Compound & Symmetry & System & Method & a* (+ red, − green) & b* & CIELAB chroma & Planar-surface α$_s$ [%] & T$_{vis}$ (daylight, 10 nm thick film) [%] & Hyperbolic bandwidth [eV] \\
\hline
HgTaS$_2$ & Pmc2$_1$ & wavelength: 1425, thickness: 10 & DFT (r2SCAN) & 5 & -7 & 9 & 62 & 70 & 0.96 \\